DFT results

formula  space group  theory  result
GeBiSbSe$_4$  No. 119  DFT (PBEsol)  unit cell volume (14 atoms) 368.1 Å³; volume per atom 26.29 Å³
Sn$_5$Si$_3$  No. 160  DFT (PBEsol)  unit cell volume (hexagonal axes) 691.9 Å³; number of formula units Z 3
TiNb$_2$Ge  No. 63  DFT (PBEsol)  volume of the unit cell 260.4 Å³; number of formula units Z 4
Al5N2P2As  Cm  MACE-MPA-0 (machine-learned potential)  cell volume V (Z = 2) 325.3 Å³